formula	symmetry	functional	result
NbTiN	P31m	TM	unit cell volume (9 atoms) 114.9 Å³
Cs2U2O5F2	C2/m	r2SCAN+U	unit cell volume (22 atoms) 451.2 Å³
RbBiCl2F2	Cmcm	r2SCAN+rVV10	unit cell volume (24 atoms) 544.8 Å³
Janus PtSSe	P3m1	PBE+D3(BJ)	unit cell volume 55.16 Å³; number of atoms in the cell 3